Calculated properties

crystal, space group, functional, result
Mg1 Sc2 Zn3, P-3m1, r²SCAN, per-atom electron population of the occupied Sc(3d) states 2.3; normalized first moment of the occupied Sc 3d projected density of states about E_F -1.59 eV; per-atom electron population of the occupied Zn(3d) states 9.9; normalized first moment of the occupied Zn 3d projected density of states about E_F -7.37 eV
Ge1 S3 Tl2, P-1, r2SCAN+rVV10, per-atom electron population of the occupied Tl(6s) states 1.9; barycentre of the filled part of the Tl 6s band referenced to the valence band edge E_v -4.10 eV; per-atom electron population of the occupied Tl(6p) states 0.9; per-atom electron population of the occupied Ge(4s) states 1.2; barycentre of the filled part of the Ge 4s band referenced to the valence band edge E_v -10.06 eV; per-atom electron population of the occupied Ge(4p) states 2.2
Au1 Cu2 Y5, I4/mcm, r²SCAN, per-atom electron population of the occupied Y(4d) states 2.1; normalized first moment of the occupied Y 4d projected density of states about E_F -1.52 eV; per-atom electron population of the occupied Cu(3d) states 9.7; normalized first moment of the occupied Cu 3d projected density of states about E_F -3.25 eV; per-atom electron population of the occupied Au(5d) states 9.5; normalized first moment of the occupied Au 5d projected density of states about E_F -5.14 eV
Co5 Pd1, C2/m, r²SCAN, per-atom electron population of the occupied Co(3d) states 7.7; normalized first moment of the occupied Co 3d projected density of states about E_F -2.88 eV; per-atom electron population of the occupied Pd(4d) states 9.3; normalized first moment of the occupied Pd 4d projected density of states about E_F -3.97 eV